DFT results

Formula, Space group, Case, Theory, Remark, Result
ScKCl₂F₂, "P4/mmm, No. 123", -, r2SCAN, -, conduction-band effective mass 2.40 m_e
CuS₂C₂O₆Cl₆, "P1̄, No. 2", -, r2SCAN, doubtful: it includes the strain energy of another functional's geometry, ΔEf -0.67 eV atom⁻¹
chalcopyrite SnBeP₂, -, "temperature: 300, mass of: Be, mass: 24.3", "Boltzmann equation in r²SCAN, with Be's mass set to 24.3", -, "directionally averaged κL at 300 K from the r2SCAN phonon BTE with one element's mass altered 24.93 W/m-K; largest eigenvalue of κ_lat (r2SCAN, phonon BTE, T = 300 K, one element's mass altered) 25.39 W/m-K; lowest directional κL at 300 K (r2SCAN, phonon BTE, mass of one element altered) 24.01 W/m-K; lattice thermal conductivity anisotropy κ_max/κ_min at 300 K with one element's mass changed (BTE, r2SCAN) 1.06; mean phonon thermal conductivity of the isotopically pure crystal at 300 K from the Boltzmann transport equation in r2SCAN, with the mass of one element altered 26.71 W/m-K; mean phonon Γ/ω at 300 K (r2SCAN BTE, atomic mass of one species altered) 0.42 %"
Mg₂₃La₆Sb, "Fm3̄m, No. 225", -, r2SCAN, -, imaginary dielectric function ε2 (interband only) at 3 eV 9.6; imaginary dielectric function ε2 (interband only) at 5 eV 2.9
Al₇Au₃Ho, "R3̄c, No. 167", "(011̄2) surface plane, terminated by Al over Al and AuAl", r2SCAN, -, workfunction 4.00 eV
C₁₃H₂₀N₂O₅, "C2/c, No. 15", -, r²SCAN+rVV10, -, ΔEf -0.34 eV atom⁻¹
LaCN₂Cl, "P2₁/m, No. 11", V_La center, r²SCAN with HSE06 band edges, -, ZPL position for electron capture by a center of charge -2 2.90 eV; relaxation energy for electron capture in charge state -2 0.72 eV; mean phonon energy ħω for electron capture at q = -2 48 meV; lower bound on the electron–phonon coupling strength (Huang–Rhys S) for electron capture at defect charge -2 14.9; classical barrier for electron capture by multiphonon emission at a center of charge -2 1.67 eV; PL peak position for radiative electron capture by the -2 charge state 2.19 eV
InAuS₂, "I4̄2d, No. 122", -, PBEsol, -, V/N 23.7 A^3/atom
Al₇BiAg₁₆B₈Se₃₂, "P1, No. 1", -, r²SCANh, -, calculated energy gap 2.08 eV
Ba3CuTa2O9, C2/m, -, r2SCAN, -, hole effective mass along [010] 0.94 m_e; effective mass of holes in a direction inclined at 19° to [101̄] 1.1 m_e
Cu9V4O18Cl2, P-1, -, r²SCAN+U, -, Curie temperature TC 22 K; TMF 87 K; Curie-Weiss temperature θCW -43 K; width of the magnon spectrum 60 meV; spin-wave stiffness constant D 57 meV Å²; exchange stiffness constant Aex 0.15 pJ/m
SnPt₂SrSb, "P2₁/m, No. 11", -, r2SCAN, -, principal component of the electric field gradient at the strontium site -2.97 ×10²¹ V/m²; ηQ(Sr) 0.87; magnitude of the Sr quadrupole coupling constant 21.9 MHz; maximum strontium nuclear quadrupole resonance (NQR) frequency 3.41 MHz; principal component of the electric field gradient at the tin site 5.24 ×10²¹ V/m²; ηQ(Sn) 0.83